Formula & Space group & System & Functional & Result \\
\hline
ThAg2P2 & P-3m1 & at 600 K & r2SCAN meta-GGA & lattice component of thermal conductivity (κ$_l$) 1.2 W m⁻¹ K⁻¹; phonon thermal conductivity of the isotopically pure crystal 1.2 W m⁻¹ K⁻¹; lattice thermal conductivity at a crystallite size of 100 nm 1.0 W m⁻¹ K⁻¹; phonon thermal diffusivity 0.63 mm²/s; volumetric heat capacity at constant volume 1.94 MJ/(m³ K); heat-capacity-weighted relative anharmonic linewidth (% of phonon frequency) 5.9 \\
BaK$_2$O$_2$ & #164 & - & r2SCAN+rVV10 shifted to the HSE06 gap & photon energy hν at the 1 per micron onset of direct absorption 4.18 eV; calculated onset–gap separation (E$_{onset}$ − E$_{gap}$) 0.42 eV; photon energy hν at the 10 per micron onset of direct absorption 4.53 eV; α$_{dir}$(589 nm) 0.00 per μm; ideal PCE at 0.5 μm absorber thickness (direct transitions only) 0.0 % \\